Computed values

monoclinic V2Ru3Ir [No. 10] by DFT-r2SCAN -> reflectance at 450 nm 67 %, reflectance at 550 nm 69 %, reflectance at 633 nm 66 %, reflectance at 650 nm 66 %
hexagonal CdSe [No. 186], holes by r2SCAN + SOC (remark: The undoped crystal's own electrons and holes change the coefficient by 10 μV/K or more up to 10¹⁸ per cm³ at 900 K, and the second set's often at heavier doping and lower temperature too. Those values hang on the gap, and on giving electrons and holes the same relaxation time. r2SCAN usually makes a gap too narrow. HSE06 gives these bands a gap of 1.43 eV) -> absolute Seebeck coefficient S(T = 600 K) at doping level N = 1e+18 cm⁻³ 602 μV K⁻¹, absolute Seebeck coefficient S(T = 600 K) at doping level N = 1e+19 cm⁻³ 404 μV K⁻¹, absolute Seebeck coefficient S(T = 600 K) at doping level N = 1e+20 cm⁻³ 213 μV K⁻¹, absolute Seebeck coefficient S(T = 600 K) at doping level N = 1e+21 cm⁻³ 77 μV K⁻¹
monoclinic AgSc(SeO4)2 [No. 12], at 300 K by DFT-r2SCAN -> median phonon group velocity (heat-carrying modes) 1.9 km s⁻¹
Cr3Si(110)/Bi2Al4O9(010) by r2SCAN+rVV10 -> shortest interatomic distance across the interface 1.68 angstrom, dipole potential step across the interface 0.0538 eV
Cs2InVI6 [C2/m] by r2SCAN+U+rVV10 -> energy above the hull (EAH) 107 meV atom⁻¹, calculated density 4.67 g/cm3, heat of formation with spin-orbit effects included -1.036 eV/atom
tetragonal Rh2ZrSn [No. 139] by DFT-r2SCAN -> DOS(EF) (with SOC) 0.32 per eV per atom
triclinic CuAl2SeTe3 [No. 1] by DFT (LDA) -> average volume per atom 27 A^3/atom
orthorhombic Ba4PtZn3 [No. 25] by DFT-r2SCAN -> imaginary part of the interband dielectric function at 0.5 eV 61, imaginary part of the interband dielectric function at 0.75 eV 38, imaginary part of the interband dielectric function at 1 eV 27, imaginary part of the interband dielectric function at 1.25 eV 22, imaginary part of the interband dielectric function at 1.5 eV 17, imaginary part of the interband dielectric function at 2 eV 9.9